compound	space group	functional	valence-band separation Ev1 − Ev2 [eV]
ReP4	Pbca	r²SCAN	0.15